Computed values

Crystal  Space group  System  Functional  Remark  Result  expt.
CaGa₂As₂  P6₃/mmc  H interstitial defect  DD-RSH-CAM  -  acceptor ionization energy (-1/0) 0.00 eV; (-1/0) level's depth below the conduction band minimum 0.49 eV  -
Ca₁₀Al₆Si₁₃N₃₀  P1  -  r2SCAN  -  bulk elastic modulus 168 GPa  -
TlSc₃Te₅  C2/m  (100) face  r2SCAN  perhaps lowered by a distortion  E_surf 0.3 J m-2  -
C₁₄H₁₄MnN₂O₅S₂  C2/c  -  r2SCAN + spin-orbit coupling  -  μ₀M_spin 0.15 T  -
cesium hexafluororhenate(IV)  P3̄m1  -  r2SCAN  -  cell volume per atom 19 Å3/atom  -
Mg₂IrAg  Fm3̄m  -  r2SCAN  -  bulk elastic modulus 110 GPa  -
CuGePS  R3m  -  PET-OMAD-S (machine-learned potential)  -  cell volume per atom 18 Å3/atom  -
Sc₂HfZrO  P4/mmm  -  r2SCAN  -  ρλ product along the least favorable axis 22.4 ×10⁻¹⁶ Ω m²  -
Nb₄AuC₂O  P6̄m2  -  r2SCAN  -  NN Nb–C separation 2.15 Å; NN Nb–O separation 2.38 Å; NN Nb–Au separation 2.91 Å  -
Sn4Ge4SeSTe6  P-1  -  PBE0  -  theoretical direct band gap 0.969 eV  -
hexagonal C (0001) with a Cu₃Al (001) overlayer  -  -  r2SCAN+rVV10  -  separation work 0.49 J m-2; shortest nearest-neighbor distance across the interface 3.03 Å; contact potential 0.48 eV  -
Ni₃Zn₃Ge  R3̄m  -  r2SCAN  -  E_form -0.2 eV atom⁻¹  -
La2SiO5  C2/c  at 600 K  r2SCAN  -  cubic force at classical thermal amplitudes (% of harmonic) 20; four-phonon percentage of the total scattering rate of heat-carrying phonons 28; off-diagonal contribution to lattice thermal conductivity in percent 58  -
orthorhombic lanthanum ferrite  Pnma  -  LAK  -  μ_spin(Fe) 3.90 Bohr magnetons  ordered moment 4.4 μB (orthorhombic perovskite, for Fe, neutron diffraction)
cesium silver bismuth chloride double perovskite  -  -  B3LYP  -  bulk elastic modulus 21 GPa  -
MgPb3Se3Te  R3m  -  r2SCAN  -  minimum optical phonon frequency ω_min at the Γ point (imaginary modes negative) 34.88 cm^-1  -
Y3PdIn2Al3  P-62m  -  r2SCAN  -  optical dielectric constant (real part, 633 nm) 3.3; imaginary dielectric function ε2(633 nm) 19  -
C14H11NO  P-1  -  r2SCAN+rVV10  -  density of states effective mass for electrons 3.6 m_e; Nc at 300 K 1.7e+20 cm⁻³; energy distance from the lowest conduction band to the next 0.14 eV; effective mass (holes) 5.2 m_e; hole DOS mass mdh 6.5 m_e; effective density of states at the valence band edge at 300 K 4.1e+20 cm⁻³  -
Sc3InS6  R3  interstitial Sc  r2SCAN with HSE06 band edges  further charges may be stable  E_ZPL (hole capture, initial charge +2) 1.57 eV; relaxation energy for hole capture in charge state +2 0.40 eV; luminescence peak if a centre of charge +2 captures a hole radiatively 1.17 eV; luminescence band width at 300 K for capture of a hole by the defect with charge +2 0.36 eV  -
RbGd₂CuSe₄  Cmcm  (100) face, terminated by RbGd₂CuSe₄ over RbGd₂CuSe₄  r2SCAN+rVV10  -  mean of the two principal surface stresses (tension positive) 0.4 N/m  -
amorphous Hf0.9Ti0.1O2 on monolayer WSe2  -  -  r2SCAN with hybrid band edges  a learned potential made the glass; this method failed its lab check  conduction-edge offset (insulator relative to the semiconductor) 1.17 eV; valence-edge offset (barrier for holes) 2.893 eV  -
La₆SbAs₅  C2/m  -  r2SCAN+rVV10  -  electronic density of states N(EF) with SO coupling 0.04 per eV per atom  -
Li₂FeW₂O₈  P1̄  -  r2SCAN+U  -  number of electrons in occupied 3d states per Fe atom 6.1; band center ε_3d − E_VBM of occupied Fe states -3.26 eV; number of electrons in occupied 5d states per W atom 3.0; band center ε_5d − E_VBM of occupied W states -5.82 eV; number of electrons in occupied 2p states per O atom 4.9; band center ε_2p − E_VBM of occupied O states -4.21 eV  -
NbMnB₃  Cmcm  -  r2SCAN  -  free-carrier plasma frequency 3.85 eV; rms Fermi velocity ⟨v_F²⟩^(1/2) 4.27 ×10⁵ m/s; ρ0λ product 15.4 ×10⁻¹⁶ Ω m²; ωp,min 2.81 eV; maximum plasma frequency 4.80 eV; ρλ product along the best axis 9.88 ×10⁻¹⁶ Ω m²  -
ZnGeN2  I-42d  temperature: 300, mass of: Zn, mass: 40.0  Boltzmann equation in the hybrid HSE06, with Zn's mass set to 40  -  orientationally averaged κph at T = 300 K from the BTE with HSE06 force constants and an artificial mass for one element 78.98 W/(m·K); phonon thermal conductivity κph in the best heat-conducting direction at 300 K from HSE06 Boltzmann transport, with the mass of one atomic species altered 88.78 W/(m·K); smallest eigenvalue of κ_lat (HSE06, phonon BTE, T = 300 K, one element's mass altered) 74.08 W/(m·K); ratio of maximum to minimum directional lattice thermal conductivity at 300 K from the Boltzmann transport equation with HSE06 and a modified atomic mass for one element 1.20; HSE06-BTE mean phonon thermal conductivity κph at 300 K with no isotope disorder and the mass of one element substituted 86.80 W/(m·K); mean relative phonon linewidth at 300 K (BTE, HSE06, one element's mass changed) 0.62 %  -
monoclinic silver carbonate  -  +1.5% shear strain between [001] and [010]  PET-OMat-S+D3(BJ) (machine-learned potential)  -  minimum optical phonon frequency ω_min at the Γ point (imaginary modes negative) 13.88 cm^-1  -
amorphous Sb25Ge7Se68  -  -  r2SCAN+rVV10  a learned potential made the glass; its conductivities tend to be high  Cahill-Pohl minimum thermal conductivity at 300 K 0.26 W/(m·K); high-temperature minimum thermal conductivity (Cahill model) 0.26 W/(m·K); longitudinal acoustic velocity 2.22 km s⁻¹; transverse sound velocity 1.18 km s⁻¹  -
Cu2SnS3  Cc  -  r2SCAN+rVV10  -  bulk elastic modulus 78 GPa  -
Ag₂CdSiO₄  I4̄  (101) face  r2SCAN  may be polar  E_surf 0.8 J m-2  -
Zr5TiAu2  P-4m2  -  r2SCAN  -  mean Zr Bader volume 17.7 Å³; mean Ti Bader volume 14.3 Å³; mean Au Bader volume 29.5 Å³  -
Cs2Pa3NpO12  R-3m  -  r2SCAN  -  Cs-site Vzz 0.88 ×10²¹ V/m²; EFG asymmetry parameter η at the Cs site 0.00; modulus of the cesium nuclear quadrupole coupling e²Qq/h 0.073 MHz; highest NQR transition frequency for Cs 0.016 MHz; Pa-site Vzz 18.8 ×10²¹ V/m²; EFG asymmetry parameter η at the Pa site 0.44  -
Ba₈Pt₂AuIn  P2/m  -  r2SCAN  -  electronic DOS at the Fermi energy 0.80 per eV per atom  -